DFT results

β-N4Si3 (space group P63/m, No. 176), Si-site Al (Al_Si)
functional: r2SCAN with HSE06 band edges
number of unpaired spins in charge state 0: 1
number of unpaired spins in charge state -1: 0.00

71Al2O3–29B2O3 glass (mol%)
functional: r2SCAN+rVV10
remark: a learned potential made the glass
average Z*(Al): 2.80 e
average Z*(B): 2.24 e
average Z*(O): -1.76 e

SbSe3Y (space group P21/m, No. 11), at 300 kelvin
functional: r2SCAN+rVV10
frequency ω at which the normalized cumulative κL reaches 50%: 32 cm-1
frequency ω at which the normalized cumulative κL reaches 90%: 90 cm-1

LiBiF6 (space group R-3)
functional: r2SCAN
C11: 37.7 GPa
C12: -1.3 GPa
C13: 16.3 GPa
C33: 58.2 GPa
C44: 24.6 GPa
C14: -7.5 GPa

Au3NaSe4Zr (space group P-43m, No. 215)
functional: PBEsol
bulk modulus: 46 GPa

(0 1 0) Na2O3Ru surface (space group C2/c, No. 15), Na3RuO4-terminated, with 2 O beneath, from the bulk band edges
functional: r2SCAN
E_vac − E_CBM: 2.53 eV

AgAl4Ba2In3 (space group P-4m2, No. 115)
functional: r2SCAN
average Ba Bader charge: 1.21 e
average Ag Bader charge: -0.93 e
average In Bader charge: -1.01 e
average Al Bader charge: 0.39 e

C12H12N2S2 (space group P21, No. 4)
functional: r2SCAN+rVV10
B/G: 2.54
compressional wave velocity: 3.53 km s⁻¹
transverse elastic wave velocity vt: 1.80 km s⁻¹
mean sound velocity vm: 2.01 km s⁻¹
θ_Debye: 276 K
minimal lattice thermal conductivity (k_min): 0.84 W/mK

InAsS3 (space group Cmc21), interstitial S
functional: r2SCAN+rVV10 with HSE06 band edges
ZPL position for hole capture by a center of charge +1: 0.97 eV
lattice reorganization energy λ (h⁺ capture, initial q = +1): 0.85 eV

Br8MgNa6 (space group Fm-3m, No. 225)
functional: DD-RSH-CAM with spin-orbit coupling
computed excess of the smallest direct bandgap over the fundamental bandgap at the DD-RSH-CAM level: 0.00 eV

GaP, Ga antisite on the P site (Ga_P)
functional: r2SCAN with HSE06 band edges
number of unpaired spins in charge state +2: 0.00
number of unpaired spins in charge state +1: 1
number of unpaired spins in charge state 0: 0.00
number of unpaired spins in charge state -1: 1
number of unpaired spins in charge state -2: 0.00

AgRh2S4 (space group Fd-3m, No. 227)
functional: r2SCAN
bulk modulus: 108 GPa

BaSrMgMoO6 (space group F-43m)
functional: PBEsol
formation enthalpy: -2.72 eV/atom

Bi5Ga2Ge3 (space group P1, No. 1)
functional: r2SCAN+rVV10
atomic volume: 29.2 A^3/atom

PdRhW (space group Cmcm, No. 63)
functional: r2SCAN
unscreened Drude plasma energy: 5.24 eV
minimum unscreened plasma energy over polarizations: 3.82 eV
lowest-energy plasmon: 10.13 eV
solar absorptance of an opaque sample: 38 %
visible transmittance T_vis at a film thickness of 10 nm: 13 %
hyperbolic bandwidth: 0.00 eV

W5Cr (space group P4/mmm)
functional: HSE06
density of states N(E) averaged over approximately EF ± 0.2 eV: 0.345 states/eV per atom
modulus of rigidity (Hill average): 164.6 GPa
Young's modulus (Voigt–Reuss–Hill average): 421.9 GPa
elastic stiffness constant C11: 573.3 GPa
elastic stiffness constant C12: 188.5 GPa
elastic stiffness constant C13: 198.1 GPa

CrO3V (space group C2, No. 5)
functional: HSE06
size of the largest magnetic moment inside any chromium atomic sphere: 2.44 μB
size of the largest magnetic moment inside any vanadium atomic sphere: 1.50 μB

Hf2MoRu5B2 (space group P4/mbm)
functional: r2SCAN
principal EFG component Vzz at the Hf site: -5.20 ×10²¹ V/m²
Hf-site field-gradient asymmetry parameter: 0.57
magnitude of e²qQ/h at the Hf site: 424 MHz
maximum hafnium nuclear quadrupole resonance (NQR) frequency: 87.7 MHz
principal EFG component Vzz at the Mo site: -0.81 ×10²¹ V/m²
Mo-site field-gradient asymmetry parameter: 0.00

Ca2O16Ti7 (space group R-3, No. 148)
functional: r2SCAN shifted to the HSE06 gap
refractive index extrapolated to infinite wavelength: 2.33
high-frequency dielectric constant ε∞: 5.42
refractive index n (λ = 589 nm): 2.41
long-wavelength birefringence: 0.082
double refraction for 589 nm light: 0.096
Abbe's number: 21

Nb3Si2(100)/HoAuSn(110)
functional: r2SCAN+rVV10
d_min (film–substrate): 2.65 angstrom
dipole-induced potential shift at the interface: -0.59 eV

B6Si (space group Pm-3m, No. 221)
functional: revPBE
remark: from a calculation that gave no moduli
elastic stiffness constant C11: 396 GPa
elastic stiffness constant C12: 21.6 GPa
elastic stiffness constant C13: 21.6 GPa
elastic stiffness constant C33: 396 GPa
elastic stiffness constant C44: -10.4 GPa
elastic stiffness constant C66: -10.4 GPa

GaMg6Sn2 (space group Immm, No. 71)
functional: r2SCAN
ratio of absorption cross-section to particle volume for a small sphere suspended in water at wavelengths of 400 to 700 nm: 4.1 μm²/μm³
ratio of absorption cross-section to particle volume for a small sphere suspended in water at wavelengths of 700 to 1350 nm: 7.5 μm²/μm³

WS0.222Se1.778 (space group P63/mmc), random alloy
functional: HSE06
computed bandgap: 1.51 eV

C15 Cr2Nb
functional: SCAN
density of states N(E) averaged over approximately EF ± 0.2 eV: 1.046 states/eV per atom

O6Rb2TeTh (space group Fm-3m, No. 225)
functional: r2SCAN
occupation n_5s per Te atom: 0.7
normalized first moment of the occupied Te 5s projected density of states about the VBM: -8.86 eV
occupation n_5p per Te atom: 1.3
normalized first moment of the occupied Te 5p projected density of states about the VBM: -4.79 eV
occupation n_2p per O atom: 4.9
normalized first moment of the occupied O 2p projected density of states about the VBM: -1.76 eV

Fe3Na6O16P4 (space group P21/c, No. 14)
functional: a learned potential, harmonic, on a structure that the potential relaxed and DFT didn't
minimum optical mode frequency at Γ from a machine-learning force field (MLFF, imaginary modes negative): 46 cm-1
highest Γ-point phonon frequency without LO-TO splitting (machine-learning potential): 1159 cm-1
minimum phonon frequency over cell-doubling q-points with a machine-learned interatomic potential (negative values denote imaginary frequencies): 22 cm-1
largest imaginary phonon frequency from a machine-learning potential (given as negative, 0 if none): 0 cm-1
upper limit of the phonon spectrum predicted by an ML potential: 1177 cm-1
average vibrational frequency calculated with a machine-learned force field: 429 cm-1

Y4ZrRh3 (space group I4/mcm)
functional: r2SCAN
formation enthalpy: -0.68 eV/atom

AgH6IrLi2 (space group P-3m1, No. 164)
functional: r2SCAN
hull distance: 41 meV per atom
energy of cohesion: 3.03 eV/atom
D_calc: 4.96 g/cm³
energy of formation including the spin-orbit interaction: -0.315 eV/atom

BaCr2O4 (space group Pmmn, No. 59), at 300 kelvin
functional: r2SCAN+U
upper cut-off frequency enclosing 50% of the integrated spectral thermal conductivity κ(ω) for 100 nm grains: 176 cm-1
upper cut-off frequency enclosing 90% of the integrated spectral thermal conductivity κ(ω) for 100 nm grains: 295 cm-1

B2Cr (space group R-3m, No. 166), cell parameters taken from MoB2
functional: LDA
density of states N(E) averaged over approximately EF ± 0.2 eV: 0.547 states/eV per atom

F5RhZn (space group C2/c, No. 15), Zn antisite on the Rh site (Zn_Rh)
functional: r2SCAN with HSE06 band edges
remark: further charges may be stable
trap level Et − Ev (0/-): 1.11 eV
trap depth Ec − Et (0/-): 2.12 eV

Ga2In5Sn2 (space group C2/m, No. 12)
functional: r2SCAN
hyperbolic bandwidth: 0.00 eV
⟨ε2^inter⟩ (800–2500 nm): 93